Simulation summary

## MnCuZn₆ (P4/mmm, tetragonal), +2% biaxial strain in the (001) plane
WC results
remark: doubtful
DOS spin polarization near EF: -27.37 %